Calculated properties

Ca2SnN in P2_1/m by hybrid DFT (HSE06) → largest magnitude of the magnetisation integrated over one Sn-centred atomic sphere 0.19 μ_B
ScMgPd4Ga2 in P4/mmm by DFT (r2SCAN) → magnitude of the Pd quadrupole coupling constant 37.7 MHz, highest Pd NQR frequency 11.0 MHz
Re6IrPd in P-6m2 by DFT (r2SCAN) → g(E_F) 0.51 per eV per atom
Sr2Cu15Ga2 in R-3m by DFT (r2SCAN) → Sr-4d N(E_F) per eV per Sr atom 0.51, Cu-3d N(E_F) per eV per Cu atom 0.12, Ga-4s N(E_F) per eV per Ga atom 0.064, Ga-4p N(E_F) per eV per Ga atom 0.77
V5MoAl2 in P-4m2 by DFT (r2SCAN) → average Bader volume of V 12.8 Å3, average Bader volume of Mo 21.0 Å3, average Bader volume of Al 13.2 Å3
Nb3W in Cmme by DFT (r2SCAN) → total magnetic moment per atom 0.00 μB per atom
In3Te2 in R-3m by the RPA on the volume (on r2SCAN's orbitals) → RPA equilibrium volume 30.44 Å3/atom
Mg3RhCu2 in P-3m1, point defect Mg_Cu^0, vs. pure elements, 36 atoms/cell by DFT (r2SCAN) → energy of formation 0.31 eV
bilayer with MgI2 on top of ZrS2 by r2SCAN+rVV10 with HSE06 band edges → CBO (MgI2 relative to ZrS2) 2.49 eV
Mg3BiSb in P3m1, point defect H_i by r2SCAN, against HSE06's band edges → donor ionisation energy (E_C − E_D) 0.27 eV, deepest defect level measured from the nearest band edge 0.15 eV, acceptor CTL w.r.t. VBM 0.15 eV, E_f(H_i⁺, E_F = E_VBM) 1.63 eV
a-Si0.58Al0.42O0.88N0.61 by r2SCAN+rVV10 (remark: a learned potential made the glass) → density ρ 2.862 g/cm^3, modulus of elasticity 160.160 GPa, average coordination number of the cations 4.167, average nearest-neighbor bond length 1.756 Å, energy of formation from the elements -2.207 eV per atom
Cu5NiS4 in Pmmn by DFT (r2SCAN) → Cu-3d N(E_F) per eV per Cu atom 0.28, Ni-3d N(E_F) per eV per Ni atom 0.73, S-3p N(E_F) per eV per S atom 0.42
Mo2Rh3Ir3 in Amm2 by DFT (r2SCAN) → average Bader volume of Mo 12.0 Å3, average Bader volume of Rh 14.1 Å3, average Bader volume of Ir 15.7 Å3
AuPS2 in Pm by r2SCAN and r2SCAN+rVV10 → ion-clamped dielectric constant 7.15, ε_ion 1.59, refractive index 2.67, birefringence 0.432, sub-gap reflectivity R 0.208, electronic part of the polarisability (α_el) 14.1 Å³ per formula unit
Cu2Sb-type manganese aluminum germanide, uniaxially strained by +2% along [001] by DFT (r2SCAN) → lowest q = 0 optical phonon frequency ν_opt (minus sign if imaginary) 120.8 1/cm
KNaOsCl6 in P312 by r2SCAN+rVV10 shifted to the HSE06 gap → index of refraction at 589 nm for light polarized perpendicular to the c-axis 1.97, refractive index n_c at 589 nm 1.88
ThP2O6F2 in P-3m1 by r2SCAN+rVV10 → electron density-of-states effective mass 7.3 m_e, N_C (300 K) 4.9e+20 per cm³, splitting between the lowest and second-lowest conduction bands 0.09 eV, hole effective mass m_p* 3.0 m_e, valence band DOS mass 2.9 m_e, hole effective density of states (Nv) at 300 K 1.3e+20 per cm³
C13H13AgN4O4S in P-1 by r2SCAN+rVV10 → energy above the ground-state hull 314 meV/atom, energy of cohesion 4.80 eV per atom, density ρ 2.01 g/cm^3
Sc4Hf2TlIn in P4/mmm, 3 + 3 superlattice by hybrid DFT (HSE06) → V/N 23.1 Å3/atom
LaY7O12 in I2_12_12_1, holes in the valence band by HSE06 + spin-orbit coupling → thermoelectric power (TEP) at 600 K with doping of 1e+18 per cubic centimetre 725 uV/K, thermoelectric power (TEP) at 600 K with doping of 1e+19 per cubic centimetre 526 uV/K, thermoelectric power (TEP) at 600 K with doping of 1e+20 per cubic centimetre 328 uV/K, thermoelectric power (TEP) at 600 K with doping of 1e+21 per cubic centimetre 130 uV/K
Ti4Ta2Mo in P-1 by DFT (r2SCAN) → unscreened Drude ħω_p 3.69 eV, minimum principal-axis bare plasma energy ħω_p,min 3.40 eV, position of the lowest plasmon resonance 19.38 eV, −Re(ε)/Im(ε) at a wavelength of 633 nm 0.16, solar absorptance α_s (opaque) 37 %, luminous transmittance T_lum for a 10 nm thin film 24 %
Ti2SnO6 in P-31m, electrons in the conduction band by r2SCAN + spin-orbit coupling → thermoelectric power (TEP) at 900 K with doping of 1e+18 per cubic centimetre -691 uV/K, thermoelectric power (TEP) at 900 K with doping of 1e+19 per cubic centimetre -493 uV/K, thermoelectric power (TEP) at 900 K with doping of 1e+20 per cubic centimetre -299 uV/K, thermoelectric power (TEP) at 900 K with doping of 1e+21 per cubic centimetre -132 uV/K
TbNiGe in Pnma by DFT (r2SCAN) → V/N 17.7 Å3/atom
Sc4AuSnO in Cmcm by DFT (r2SCAN) → g(E_F) 0.60 per eV per atom
Bi4GeS7 in Cm by r2SCAN + spin-orbit coupling (remark: The undoped crystal's own electrons and holes change the coefficient by 10 μV/K or more up to 10¹⁹ per cm³ at 600 K and up to 10²⁰ at 900 K, and the second set's often at heavier doping and lower temperature too. Those values, of which some even have their sign reversed, hang on the gap, and on giving electrons and holes the same relaxation time. r2SCAN usually makes a gap too narrow. HSE06 gives these bands a gap of 0.56 eV) → intrinsic Seebeck coefficient at 300 K -303 uV/K, intrinsic Seebeck coefficient at 600 K -164 uV/K, intrinsic Seebeck coefficient at 900 K -126 uV/K
Be3SiAs2Se2 in Pmc2_1, bands: hse06, direction: fastest, kelvin: 300, field: 100, length: 50 by ensemble Monte Carlo (on r2SCAN's valleys corrected by HSE06) (remark: still rising where the simulation ends) → electron peak velocity v_peak 1.39 10⁷ cm/s
monazite-type bismuth orthoarsenate, (010) surface plane, terminated by a half layer of O over O, BiO, As, O, O, As, BiO, O, 2 O and O, from the bulk band edges by hybrid DFT (HSE06) → surface ionisation energy 8.64 eV
BiGeSe4 in C2/c by r2SCAN+rVV10 → density ρ 5.43 g/cm^3, energy relative to competing phases 58 meV/atom, energy of cohesion 3.18 eV per atom
YSc2Al3N6 in P-3m1 by DFT (r2SCAN) → theoretical lowest direct bandgap 1.409 eV
NiBi2/H-terminated diamond(100) interface by DFT (r2SCAN) → interface energy E_int 0.65 J m⁻²
K4AmO4 in C2/m by DFT (r2SCAN) → electron density-of-states effective mass 1.8 m_e, N_C (300 K) 6e+19 per cm³, energy difference from the first conduction band to the next with the same spin 0.54 eV, spin splitting between the conduction band edges 0.03 eV, hole effective mass m_p* 1.2 m_e, valence band DOS mass 3.2 m_e
BaEuFe2O5 in P4/mmm by r2SCAN+U → minimum Fe–O interatomic distance 1.96 Å, minimum Eu–O interatomic distance 2.50 Å, minimum Ba–O interatomic distance 2.80 Å